| compound | space group | method | result |
|---|---|---|---|
| ordered SrBr0.5Cl1.5 | Amm2 | r²SCAN+rVV10 | effective electron mass in the a direction 0.40 m_e; c-axis electron effective mass 0.47 m_e; b-axis electron effective mass 0.48 m_e |
| CrCdRbF6 | Imma | r²SCAN+U | effective electron mass in the a direction 0.85 m_e; b-axis electron effective mass 1.3 m_e; c-axis electron effective mass 1.5 m_e |
| MnPdPtO6 | P-31c | DFT (r2SCAN) | m_e* in the ab plane 1.5 m_e; c-axis electron effective mass 0.64 m_e |
| ordered Cs0.5Rb0.5Br | P4/mmm | r²SCAN+rVV10 | m_e* in the ab plane 0.32 m_e; c-axis electron effective mass 0.33 m_e |
| C12H7CuN6O2 | P21 | r²SCAN+rVV10 | effective electron mass in the a direction 4.3 m_e; out-of-plane (⊥ ab) electron effective mass m* 37 m_e |
| C12H15Cl2NO4 | P-1 | r²SCAN+rVV10 | electron m* at 10° relative to the a axis 47 m_e |
| YBiSe3 | P21/m | r²SCAN+rVV10 | electron mass 3° off the [101] direction 0.43 m_e; b-axis electron effective mass 0.68 m_e; electron mass 18° off the [10−1] direction 5.8 m_e |
| HgLiCl3 | Cmc21 | r²SCAN+rVV10 | c-axis electron effective mass 0.43 m_e; effective electron mass in the a direction 0.50 m_e; b-axis electron effective mass 0.70 m_e |
| V4O5F7 | P1 | r²SCAN+U | conduction-band effective mass at 5° to the b direction 0.92 m_e; electron mass 4° off the [10−1] direction 3.0 m_e |
| Ag2TmDyTe4 | Cmm2 | r²SCAN+rVV10 | c-axis electron effective mass 0.36 m_e; b-axis electron effective mass 0.60 m_e; effective electron mass in the a direction 1.6 m_e |
| PbKPS4 | Pnma | r²SCAN+rVV10 | c-axis electron effective mass 0.41 m_e; b-axis electron effective mass 0.79 m_e; effective electron mass in the a direction 40 m_e |
| VTl2KF6 | P21/c | r²SCAN+U | b-axis electron effective mass 20 m_e |